{"compound": "Si6N7", "space_group": "P6/m", "method": "r²SCAN", "cell volume V (Z = 2) [Å³]": 371.0, "volume per atom [Å³]": 14.27}
{"compound": "In2GaP2As", "space_group": "Cm", "method": "GGA-PBEsol", "cell volume V (12 atoms) [Å³]": 292.4, "volume per atom [Å³]": 24.37}
{"compound": "EuY", "space_group": "P-3m1", "method": "r²SCAN", "cell volume V [Å³]": 147.4, "number of atoms in the cell": 4}
{"compound": "Fe4MnPd2Ni", "space_group": "P4/mmm, No. 123", "method": "GGA-PBEsol", "cell volume V (Z = 1) [Å³]": 99.36}
{"compound": "CsSiIO6", "space_group": "P312", "method": "r2SCAN+rVV10", "cell volume V (9 atoms) [Å³]": 140.7}
{"compound": "Cs4Pb3GeBr12", "space_group": "Im-3m, No. 229", "method": "r²SCAN", "cell volume V (40 atoms) [Å³]": 1595, "volume per atom [Å³]": 39.88}
{"compound": "YCuO3", "space_group": "Pnma, No. 62", "method": "r²SCAN", "cell volume V (Z = 4) [Å³]": 225.0}
{"compound": "Sr6Pd2PtN", "space_group": "P21/c", "method": "r²SCAN", "cell volume V (Z = 2) [Å³]": 591.0, "volume per atom [Å³]": 29.55}
{"compound": "PdPt2Ag12Au21", "space_group": "P-3m1, No. 164", "method": "r²SCAN", "cell volume V [Å³]": 618.5, "number of formula units Z": 1}
{"compound": "In3PAs2", "space_group": "Immm, No. 71", "method": "rVV10", "cell volume V [Å³]": 284.2, "number of formula units Z": 2}
{"compound": "Ti2InAl", "space_group": "P4/mmm", "method": "PET-OMAD-S (machine-learned potential)", "cell volume V [Å³]": 68.45, "number of formula units Z": 1}
{"compound": "CdMgSSe", "space_group": "P3m1", "method": "HSE", "cell volume V [Å³]": 310.4, "number of formula units Z": 3}